With r2SCAN+U, we obtain for AgBr6NaPu (space group P-31c) an energy above hull of 17 meV/atom and a density of 5.05 g/cm³.
With r2SCAN, we obtain for Co4Sn12Y (space group Im-3) a states at Fermi level with spin-orbit coupling of 0.53 per eV per atom.
With Boltzmann equation in r2SCAN+U+rVV10, we obtain for Sr2CoO2I2 (space group I4/mmm) (temperature: 300) (remark: without scattering by spins) a mean lattice thermal conductivity at 300 K by the Boltzmann equation in r2SCAN+U of 2.82 W/(m K), a lattice thermal conductivity in its worst direction at 300 K by the Boltzmann equation in r2SCAN+U of 0.66 W/(m K) and a ratio of the lattice thermal conductivity in r2SCAN+U with dispersion forces at 300 K in the best direction to that in the worst of 5.9.
Calculations on IrAl3 (space group P63/mmc) with r2SCAN yield a states at Fermi level with spin-orbit coupling of 0.23 per eV per atom and a cohesive energy with spin-orbit coupling of 5.03 eV/atom.
Calculations on AgAs2In3S2 (space group P-4m2) (temperature: 300 K) with r2SCAN+rVV10 yield a frequency below which heat is carried (50%) of 49 cm-1 and a frequency below which heat is carried (90%) of 124 cm-1.
Calculations on electrons as charge carriers in lithium scandate (space group I41/amd) with r2SCAN with spin–orbit coupling yield a highest power factor over relaxation time (with a coefficient of at least 100 microvolt per K, 300 K) of 4.6 ×10¹⁰ W/(m K² s) and a highest power factor over relaxation time (with a coefficient of at least 100 microvolt per K, 600 K) of 21 ×10¹⁰ W/(m K² s).
Calculations on Al5Mn2Zr (space group I4/mmm) with r2SCAN yield a volume of 15.3 Å³ per atom.
Calculations on Ba4O10Ti3 (space group Fmm2) with r2SCAN yield an electron mass (along c) of 0.72 m_e and an electron mass (along a) of 1.3 m_e.
Calculations on PZT 75/25 (space group Cm) with r2SCAN yield an energy above hull of 34 meV/atom, a cohesive energy of 6.02 eV/atom, a density of 7.82 g/cm³ and a formation energy with spin-orbit coupling of -2.598 eV/atom.
Calculations on GaIr5Sc2Si2 (space group P4/mbm) with r2SCAN yield a states at the Fermi level per eV per atom of its element (Sc 3d) of 0.29, a states at the Fermi level per eV per atom of its element (Ir 5d) of 0.23, a states at the Fermi level per eV per atom of its element (Ga 4s) of 0.045, a states at the Fermi level per eV per atom of its element (Ga 4p) of 0.11 and a states at the Fermi level per eV per atom of its element (Si 3p) of 0.12.
Calculations on In2O6TiZn (space group R3) with r2SCAN yield a theoretical least direct gap of 3.16 eV.
With r2SCAN, we obtain for Au2Ga2La (space group I4/mmm) a reflectance (450 nm) of 44 %, a reflectance (550 nm) of 58 %, a reflectance (633 nm) of 59 % and a reflectance (650 nm) of 60 %.